Compound  Theory  Interface energy [J/m²]
AlGaAs$_2$(110) with a Eu overlayer  r²SCAN  -2.50